compound; space group; system; method; result
BaAgSbSe3; P21/m; (010) surface, 12.7 Å film; PBEsol; surface electron affinity (EA) 3.43 eV
SrPd2SiAs; I4mm, No. 107; -; PBEsol; E_form -0.83 eV/atom
MoRu; Cmmm, No. 65; -; r2SCAN; "molybdenum 4d occupation number per atom 5.1; occupied Mo 4d band centre relative to EF -2.87 eV; ruthenium 4d occupation number per atom 7.2; occupied Ru 4d band centre relative to EF -2.83 eV"
Ba2Au3Ga4Al; P-4m2, No. 115; -; r2SCAN; "EFG tensor eigenvalue Vzz for Ba 4.23 ×10²¹ V/m²; ηQ(Ba) 0.24; absolute value of the nuclear quadrupole coupling constant of barium 24.2 MHz; highest Ba NQR frequency 12.2 MHz; EFG tensor eigenvalue Vzz for Al -1.78 ×10²¹ V/m²; ηQ(Al) 0.00"